Calculated properties

Gd3InSi in Cmmm; r2SCAN; largest atom-resolved magnetic moment: 7.55 μB; magnetic polarization J: 2.07 T; magnitude of the spin polarisation of the Fermi-level density of states: 24 %; energetic preference for ferromagnetism over the lowest-lying alternative ordering: 55 meV per magnetic atom
coloradoite (mercuric telluride); r2SCAN+rVV10; formation energy per atom: -0.2 eV atom⁻¹; vs measured: formation enthalpy -32.2 kJ/mol (cubic, 298 K)